We ran DFT-r2SCAN on tetragonal Ag₂BaF₂Se₂Sr (P4mm) and found that its average Ag Bader charge is 0.24 e, its average Ba Bader charge is 1.58 e, its average Sr Bader charge is 1.65 e, its average Se Bader charge is -0.99 e and its average F Bader charge is -0.86 e.
When orthorhombic AlBa₂S₅Sc (Cmc2₁) is calculated with r2SCAN+rVV10, the average Ba Bader charge is 1.48 e, the average Sc Bader charge is 1.87 e, the average Al Bader charge is 2.33 e and the average S Bader charge is -1.43 e.
When rhombohedral Al₄GaPd₂ (R3̄m) is calculated with DFT-r2SCAN, the average Pd Bader charge is -3.03 e, the average Ga Bader charge is -0.39 e and the average Al Bader charge is 1.61 e.
We ran r2SCAN+rVV10 on Ra6Se5S (C2/m) and found that its average Ra Bader charge is 1.48 e, its average Se Bader charge is -1.47 e and its average S Bader charge is -1.50 e.
When W3Rh5 (Cmmm) is calculated with DFT-r2SCAN, the average W Bader charge is 0.82 e and the average Rh Bader charge is -0.49 e.
When tetragonal Co₄RhTi₅ (P4/mmm) is calculated with DFT-r2SCAN, the average Ti Bader charge is 1.34 e, the average Co Bader charge is -1.30 e and the average Rh Bader charge is -1.50 e.
When La2Mg4IrCu (Amm2) is calculated with DFT-r2SCAN, the average La Bader charge is 1.12 e, the average Mg Bader charge is 0.98 e, the average Ir Bader charge is -3.60 e and the average Cu Bader charge is -2.57 e.
When C15H12CoN6O3 (P-1) is calculated with r2SCAN+rVV10, the average Co Bader charge is 1.47 e, the average C Bader charge is 0.53 e, the average O Bader charge is -1.19 e, the average N Bader charge is -1.36 e and the average H Bader charge is 0.19 e.
We ran DFT-r2SCAN on monoclinic Al₄CuGa (C2/m) and found that its average Cu Bader charge is -0.56 e, its average Ga Bader charge is -0.66 e and its average Al Bader charge is 0.31 e.
We ran r2SCAN+U on rhombohedral Cu₃F₁₂Rb₂Rh (R3̄m) and found that its average Rb Bader charge is 0.94 e, its average Cu Bader charge is 1.46 e, its average Rh Bader charge is 2.00 e and its average F Bader charge is -0.69 e.
When trigonal In₂La₂NiPt₃ (P3m1) is calculated with DFT-r2SCAN, the average La Bader charge is 1.59 e, the average Ni Bader charge is -0.37 e, the average Pt Bader charge is -1.23 e and the average In Bader charge is 0.43 e.
We ran DFT-r2SCAN on orthorhombic AuCu₂Si (Pmm2) and found that its average Cu Bader charge is 0.16 e, its average Au Bader charge is -0.57 e and its average Si Bader charge is 0.25 e.
When tetragonal Co₂Fe₅ (I4/mmm) is calculated with DFT-r2SCAN, the average Fe Bader charge is 0.11 e and the average Co Bader charge is -0.26 e.
We ran DFT-r2SCAN on KAgAlF6 (C2) and found that its average K Bader charge is 0.92 e, its average Ag Bader charge is 1.27 e, its average Al Bader charge is 2.63 e and its average F Bader charge is -0.80 e.
We ran DFT-r2SCAN on monoclinic PuS₆Y₃ (P2₁/m) and found that its average Y Bader charge is 2.04 e, its average Pu Bader charge is 1.87 e and its average S Bader charge is -1.33 e.
When Sr6PtAu5 (Cmmm) is calculated with DFT-r2SCAN, the average Sr Bader charge is 1.36 e, the average Pt Bader charge is -1.65 e and the average Au Bader charge is -1.30 e.